Computed values

Within SCAN, NiPdCuSn intermetallic (F-43m, No. 216) is found to have a density of states N(E) averaged over approximately EF ± 0.4 eV of 0.496 states/eV per atom.

Pt2Pd3 intermetallic (I4/mmm, No. 139) was studied in r²SCAN+SOC, where its density of states N(E) averaged over approximately EF ± 0.4 eV equals 1.499 states/eV per atom.

Within vdW-DF-cx, Au6InBi5 (R32) is found to have a density of states N(E) averaged over approximately EF ± 0.4 eV of 0.410 states/eV per atom.

A neutral Ru-on-Ir antisite in Ru3Ir2Cu2Al3 intermetallic (P-1, No. 2) (calculated in a cell of 30 atoms) was studied in BEEF-vdW, where its density of states N(E) averaged over approximately EF ± 0.4 eV equals 0.934 states/eV per atom.

Within v2-sregTM, a neutral C interstitial in titanium gallium carbide (Ti2GaC) (R-3m, No. 166) (calculated in a cell of 64 atoms) is found to have a density of states N(E) averaged over approximately EF ± 0.4 eV of 0.395 states/eV per atom.

Au4Ag4GaSn (C2) was studied in PBEsol, where its density of states N(E) averaged over approximately EF ± 0.4 eV equals 0.283 states/eV per atom and its Au2Ag2Ga–Au2Ag2Sn mixing energy (C2/c endmembers as reference) equals 6.709 meV per atom.

TiCoNi2Al4 intermetallic (P4/mmm, No. 123) was studied in HSE06, where its density of states N(E) averaged over approximately EF ± 0.4 eV equals 0.325 states/eV per atom.

Within HSE06, lanthanum copper gold germanide (La4Cu2AuGe) (Pmm2, No. 25) is found to have a density of states N(E) averaged over approximately EF ± 0.4 eV of 0.842 states/eV per atom, a highest zone-center phonon frequency of the computed cell of 148.0 cm-1 and a La4Au3Ge–La4Cu3Ge mixing energy (Pmm2 endmembers as reference) of -3.483 meV per atom.

Within PBEsol, Zr2NiAl8 intermetallic (P4/mmm, No. 123) is found to have a density of states N(E) averaged over approximately EF ± 0.4 eV of 0.391 states/eV per atom, a VRH shear modulus G of 68.44 GPa, a Hill-averaged Young's modulus of 170.8 GPa, a C11 of 213.6 GPa, a C12 of 49.42 GPa and a C13 of 74.38 GPa.

Within vdW-DF2, calcium titanium hydride (CaTiH5) (Imma, No. 74) is found to have a density of states N(E) averaged over approximately EF ± 0.4 eV of 0.287 states/eV per atom, a spin polarization near the Fermi level of 42.54 % and a largest single-site spin moment (m_max) of 0.783 μ_B.

A15 Cr3Ge was studied in LDA, where its density of states N(E) averaged over approximately EF ± 0.4 eV equals 0.771 states/eV per atom.

Cu3SbTe4 (I-42m, No. 121) was studied in OFR2, where its density of states N(E) averaged over approximately EF ± 0.4 eV equals 0.400 states/eV per atom.

Within r2SCAN, Nb12MoW3 intermetallic (I4/mmm, No. 139) (-0.5% biaxial strain parallel to (001)) is found to have a density of states N(E) averaged over approximately EF ± 0.4 eV of 1.071 states/eV per atom, a strain energy of 1.058 meV per atom and a mean in-plane stress (negative in compression) of -1.616 GPa.

FeCd6 intermetallic (Cmcm, No. 63) was studied in r2SCAN, where its density of states N(E) averaged over approximately EF ± 0.4 eV equals 0.433 states/eV per atom, its spin polarization near the Fermi level equals -40.24 % and its largest single-site spin moment (m_max) equals 2.760 μ_B.

Within LDA, magnesium vanadium germanide (MgVGe) (P4/nmm, No. 129) is found to have a density of states N(E) averaged over approximately EF ± 0.4 eV of 0.550 states/eV per atom.

Within PBEsol, Zr8Co3Cu intermetallic (C222, No. 21) (-0.5% biaxial strain parallel to (010)) is found to have a density of states N(E) averaged over approximately EF ± 0.4 eV of 1.206 states/eV per atom, a strain energy of 0.268 meV per atom and a mean in-plane stress (negative in compression) of -0.521 GPa.

Pb incorporated on the Pt sublattice in NbPt2 intermetallic (Immm, No. 71) (1/18 substitution) was studied in MS1, where its density of states N(E) averaged over approximately EF ± 0.4 eV equals 0.504 states/eV per atom.

Within LDA, Cl incorporated on the Te sublattice in zirconium telluride (Zr7Te) (Fm-3m, No. 225) (1/4 substitution) is found to have a density of states N(E) averaged over approximately EF ± 0.4 eV of 1.244 states/eV per atom.

Within HSE12s, a neutral O interstitial in lanthanum scandium oxide (LaSc2O4) (Fd-3m, No. 227) (calculated in a cell of 56 atoms) is found to have a density of states N(E) averaged over approximately EF ± 0.4 eV of 0.080 states/eV per atom.

MgCd2Ti3Ru3Ir3 (Imm2, No. 44) was studied in r2SCAN, where its density of states N(E) averaged over approximately EF ± 0.4 eV equals 0.732 states/eV per atom, its highest zone-center phonon frequency of the computed cell equals 348.0 cm-1 and its MgTiRuIr–CdTiRuIr mixing energy (F-43m endmembers as reference) equals -4.116 meV per atom.

indium palladium bismuth antimonide (InPd4BiSb2) (Cm, No. 8) (ordered, space group Imm2) was studied in r2SCAN, where its density of states N(E) averaged over approximately EF ± 0.4 eV equals 0.438 states/eV per atom.

Within HISS, Cd incorporated on the Mg sublattice in MgIn7 intermetallic (Fm-3m, No. 225) (1/4 substitution) (remark: doubtful) is found to have a density of states N(E) averaged over approximately EF ± 0.4 eV of 0.456 states/eV per atom.

IrAl2 intermetallic (Fm-3m, No. 225) was studied in HSE12s, where its density of states N(E) averaged over approximately EF ± 0.4 eV equals 0.365 states/eV per atom.

A neutral Y interstitial in yttrium aluminum telluride (Y6AlTe2) (P-62m, No. 189) (calculated in a cell of 27 atoms) was studied in HSE06, where its density of states N(E) averaged over approximately EF ± 0.4 eV equals 0.743 states/eV per atom.